Calculated properties

InO6SbSc2 in R3 | r2SCAN meta-GGA | volume of the conventional unit cell (hexagonal axes): 382.5 Å³ | number of atoms in the cell: 30 | volume per atom: 12.75 Å³